Calculated properties

## C14H14N4S4 [C2/c, #15]
r2SCAN+rVV10 results
avg. Bader charge (C): 0.08 e
avg. Bader charge (H): 0.07 e
avg. Bader charge (N): -0.76 e
avg. Bader charge (S): 0.23 e

## Pb3IrO7 [Cmcm]
r²SCAN results
minimum iridium–oxygen bond distance d_min: 1.96 angstrom
minimum lead–oxygen bond distance d_min: 2.15 angstrom

## Ga3BN4 [Cm, #8]
HSE results
ε∞: 5.14
index of refraction (n): 2.27
optical anisotropy Δn: 0.045
sub-bandgap reflectance: 0.151
electronic part of the polarisability (αel): 11.0 Å³ per formula unit

## iron diphosphide (010) [Pnnm] deposited on zirconia(110) [P2_1/c]
r2SCAN+rVV10 with HSE06 band edges results
valence band offset (film relative to the substrate): 2.77 eV
conduction band offset (film relative to the substrate): -0.82 eV